DFT-r2SCAN predicts that ordered Ca2Ga0.5Al0.5 (space group F-43m) has a net magnetization of 0.16 μB/atom.